r2SCAN meta-GGA run on Cs2Pa3UO12 (R-3m) finished: cell volume V (hexagonal axes) = 1094 Å³, number of formula units Z = 3, volume per atom = 20.26 Å³